DFT results

We ran DFT (r2SCAN) on interstitial Si in Ta6CN2 (space group P-31m) and found that its change in total cell magnetisation on addition of one silicon atom is 0.00 μ_B.